orthorhombic RbKSe₃ (rubidium potassium selenide) (space group Cmc2₁)
functional: r²SCAN with spin–orbit coupling
spin-orbit-induced spin splitting in the valence band: 8 meV
conduction-band spin splitting Δ_c: 0.00 meV

triclinic C₁₀H₈N₂Se (space group P1̄)
functional: r²SCAN with spin–orbit coupling
spin-orbit-induced spin splitting in the valence band: 0.00 meV
VB spin-splitting coefficient α: 0.00 eV Å
conduction-band spin splitting Δ_c: 0.00 meV
spin-splitting strength α in the conduction band: 0.00 eV Å

monoclinic BaZr(AsO₄)₂ (space group C2/m)
functional: r²SCAN with spin–orbit coupling
spin-orbit-induced spin splitting in the valence band: 0.00 meV
VB spin-splitting coefficient α: 0.00 eV Å
conduction-band spin splitting Δ_c: 0.00 meV
spin-splitting strength α in the conduction band: 0.00 eV Å

tetragonal KBa₂Ga₂F₁₁ (potassium barium gallium fluoride) (space group I4/mmm)
functional: r²SCAN with spin–orbit coupling
spin-orbit-induced spin splitting in the valence band: 0.00 meV
VB spin-splitting coefficient α: 0.00 eV Å
conduction-band spin splitting Δ_c: 0.00 meV
spin-splitting strength α in the conduction band: 0.00 eV Å

tetragonal Rb₃Ge₂Br₅Cl₂ (space group I4/mmm)
functional: r²SCAN with spin–orbit coupling
spin-orbit-induced spin splitting in the valence band: 0.00 meV
VB spin-splitting coefficient α: 0.00 eV Å
conduction-band spin splitting Δ_c: 0.00 meV
spin-splitting strength α in the conduction band: 0.00 eV Å

orthorhombic K₅SbO₄Br₂ (space group Amm2)
functional: r²SCAN with spin–orbit coupling
spin-orbit-induced spin splitting in the valence band: 1 meV
conduction-band spin splitting Δ_c: 0.00 meV

Fr2TlLaCl6 (space group Fm-3m)
functional: r²SCAN with spin–orbit coupling
spin-orbit-induced spin splitting in the valence band: 0.00 meV
VB spin-splitting coefficient α: 0.00 eV Å
conduction-band spin splitting Δ_c: 0.00 meV
spin-splitting strength α in the conduction band: 0.00 eV Å

trigonal Cs₂PtAs₂S₆ (space group P3̄)
functional: r²SCAN with spin–orbit coupling
spin-orbit-induced spin splitting in the valence band: 0.00 meV
VB spin-splitting coefficient α: 0.00 eV Å
conduction-band spin splitting Δ_c: 0.00 meV
spin-splitting strength α in the conduction band: 0.00 eV Å